DFT results

Crystal; Space group; System; Functional; Electronic permittivity, as AMSET was given it
Cu2HfSe3; C2/m; temperature: 900, bands: hse06, carriers: holes, doping: 19; perturbation theory (r2SCAN); 9.6
orthorhombic tin monosulfide; Pnma, orthorhombic; temperature: 300, bands: hse06, carriers: holes, doping: 19; perturbation theory (r2SCAN); 12.4
Cd2Se3S; Pc; -; perturbation theory (r2SCAN); 8.3
Na2ZnPtO4; P2/c, monoclinic; temperature: 600, bands: hse06, carriers: holes, doping: 19; perturbation theory (r2SCAN); 4.5
SnSe5; C2/m; -; perturbation theory (r2SCAN); 14.9
Sr2GeI2; P21/m, monoclinic; temperature: 600, bands: hse06, carriers: holes, doping: 19; perturbation theory (r2SCAN); 6.4
PbSnS2; Pmc21; temperature: 600, bands: hse06, carriers: electrons, doping: 19; perturbation theory (r2SCAN); 11.9
Ag2InGaTe4; I-4, tetragonal; -; perturbation theory (r2SCAN); 9.9
Y2ScN3; P-3m1, trigonal; -; perturbation theory (r2SCAN); 9.9